Calculated properties

At the r²SCAN level, cubic Cd4B6O13 [I-43m] shows a nearest-neighbour B–O distance of 1.48 Å and a nearest-neighbour Cd–O distance of 2.14 Å.